We ran r²SCAN+rVV10 on Cs₂WSe₄ (Pnma) and found that its unit-cell volume is 1011 Å³ and its number of atoms in the cell is 28. We ran GGA-PBE on ZrNb₃ (Fm3̄m) and found that its volume of the unit cell (16 atoms) is 305.9 Å³. We ran GGA-PBE on In₂As₃Al₃N₈ (Pm) and found that its conventional cell volume is 214.1 Å³, its number of atoms in the cell is 16 and its volume per atom is 13.38 Å³. We ran DFT-LDA on c-BP and found that its volume of the unit cell is 90.54 Å³ and its number of atoms in the cell is 8. When MnSeF (P3m1) is calculated with DFT-LDA, the conventional cell volume (Z = 1) is 49.02 Å³. When TiRu2O6 (P21/c) is calculated with r2SCAN meta-GGA, the cell volume (72 atoms) is 750.2 Å³ and the volume per atom is 10.42 Å³. We ran PET-OMat-S (machine-learned potential) on Ge₃Sn₃N₈ (R3̄m) and found that its unit cell volume (hexagonal axes, 42 atoms) is 500.7 Å³. When Ba₆BiSe₄ (Cmcm) is calculated with r²SCAN+rVV10, the conventional cell volume is 1731 Å³, the number of atoms in the cell is 44 and the volume per atom is 39.35 Å³.